1. PtAg [P6$_3$/mmc, No. 194]: TPSS volume of the conventional unit cell (4 atoms) 63.96 Å³
2. thallium gallium selenide [I4/mcm, No. 140]: DFT (r2SCAN) volume of the conventional unit cell 427.0 Å³, number of atoms in the cell 16, volume per atom 26.69 Å³